1. At6F3LaSc2 (Cm, No. 8): rVV10 lowest q = 0 optical phonon frequency ν_opt (minus sign if imaginary) 44.18 1/cm
2. Pt2Ta (Immm, No. 71), external pressure of 6 GPa: r²SCAN lowest q = 0 optical phonon frequency ν_opt (minus sign if imaginary) 112.8 1/cm
3. Lu3MgO (Pm-3m, No. 221): HSE06 lowest q = 0 optical phonon frequency ν_opt (minus sign if imaginary) 101.7 1/cm
4. barium aluminum tantalate (Fm-3m, No. 225), external pressure of 5 GPa: r²SCAN lowest q = 0 optical phonon frequency ν_opt (minus sign if imaginary) 147.0 1/cm, isotropic average of the lattice thermal conductivity tensor at room temperature 11.65 W/m-K, mean κ_lat of the monoisotopic crystal at room temperature 11.72 W/m-K
5. Ca4N4Sn (P-1, No. 2): r²SCAN lowest q = 0 optical phonon frequency ν_opt (minus sign if imaginary) 96.83 1/cm
6. AuBaGeSi2 (I4mm, No. 107): PBEsol lowest q = 0 optical phonon frequency ν_opt (minus sign if imaginary) 89.86 1/cm, e-ph resistivity at room temperature (I ∥ ab) 12.45 μΩ cm, e-ph resistivity at room temperature (I ∥ c) 74.15 μΩ cm, electron-phonon coupling strength λ 0.376, electronic mean free path at room temperature 11.41 nm
7. tetragonal molybdenum digermanide, uniaxial strain ∥ [100]: -3.6%: PBEsol lowest q = 0 optical phonon frequency ν_opt (minus sign if imaginary) 196.0 1/cm
8. CaIr2SiSn (I4mm, No. 107): PBEsol lowest q = 0 optical phonon frequency ν_opt (minus sign if imaginary) 113.7 1/cm
9. In5P4Sb (Cm, No. 8), uniaxial strain ∥ [100]: +1%: PET-OMAD-S+D3(BJ) (machine-learned potential) lowest q = 0 optical phonon frequency ν_opt (minus sign if imaginary) 40.57 1/cm
10. TaNi6Sn (P4/mmm), -2% biaxial strain in the (110) plane: r²SCAN lowest q = 0 optical phonon frequency ν_opt (minus sign if imaginary) 123.9 1/cm
11. B2NP (P-4m2, No. 115): PET-OMat-S (machine-learned potential) lowest q = 0 optical phonon frequency ν_opt (minus sign if imaginary) 397.9 1/cm
12. N4Sc2Ti3 (P-3m1, No. 164): PET-OMAD-S (machine-learned potential) lowest q = 0 optical phonon frequency ν_opt (minus sign if imaginary) 103.1 1/cm
13. digallium pentatelluride (I4/m, No. 87), under +1.2% shear between [001] and [110]: PBEsol lowest q = 0 optical phonon frequency ν_opt (minus sign if imaginary) 60.10 1/cm
14. α-quartz germanium dioxide (P3121, No. 152), -1.5% isotropic strain within the (0001) plane: rigid-ion Morse (force field) lowest q = 0 optical phonon frequency ν_opt (minus sign if imaginary) 128.8 1/cm
15. LaIrGe (P63/mmc): PBEsol lowest q = 0 optical phonon frequency ν_opt (minus sign if imaginary) 63.13 1/cm, e-ph resistivity at room temperature (I ∥ ab) 65.09 μΩ cm, e-ph resistivity at room temperature (I ∥ c) 88.87 μΩ cm, electron-phonon coupling strength λ 0.893, electronic mean free path at room temperature 2.577 nm
16. NScZr (P-6m2, No. 187): PET-OMat-S (machine-learned potential) lowest q = 0 optical phonon frequency ν_opt (minus sign if imaginary) 44.74 1/cm
17. MgNi2Ta (P4/mmm, No. 123): SevenNet-l3i5 (machine-learned potential) lowest q = 0 optical phonon frequency ν_opt (minus sign if imaginary) 128.7 1/cm
18. AsPSr3 (Pmmn, No. 59): PBEsol lowest q = 0 optical phonon frequency ν_opt (minus sign if imaginary) -55.57 1/cm
19. wurtzite zinc selenide: r²SCAN lowest q = 0 optical phonon frequency ν_opt (minus sign if imaginary) 54.63 1/cm, average high-frequency dielectric constant 6.298, n∞ (orientational average) 2.510; vs observed: ZnSe (F-43m): electronic permittivity = 5.7; ZnSe (cubic, F-43m): refractive index = 2.6 (single crystal, at 633 nm)
20. Hg5S3SeTe (Imm2, No. 44): PBEsol (remark: metallic, and in good metals electrons carry most of the heat; the lattice part leaves out scattering by electrons, so may be too high) lowest q = 0 optical phonon frequency ν_opt (minus sign if imaginary) 13.36 1/cm, isotropic average of the lattice thermal conductivity tensor at room temperature 0.525 W/m-K, mean κ_lat of the monoisotopic crystal at room temperature 0.527 W/m-K
21. AlCCl4CuO (P-1, No. 2): r2SCAN+D3(BJ) lowest q = 0 optical phonon frequency ν_opt (minus sign if imaginary) 32.18 1/cm
22. Cd2MgSe6Zn3 (P1, No. 1): MACE-MPA-0 (machine-learned potential) lowest q = 0 optical phonon frequency ν_opt (minus sign if imaginary) 40.96 1/cm
23. AlGa3O8Zn2 (R-3m, No. 166), -3% isotropic strain within the (0001) plane: PBEsol lowest q = 0 optical phonon frequency ν_opt (minus sign if imaginary) 115.2 1/cm, average high-frequency dielectric constant 3.976, n∞ (orientational average) 1.994, signed birefringence (nε − nω) 0.015
24. ditungsten nitride (R-3m, No. 166), external pressure of 8 GPa: r²SCAN lowest q = 0 optical phonon frequency ν_opt (minus sign if imaginary) 97.32 1/cm